First-principles data

crystal & symmetry & functional & magnetic moment per formula unit [μB] \\
\hline
Cs3Li3As2 & R-3m & r2SCAN & 0.00 \\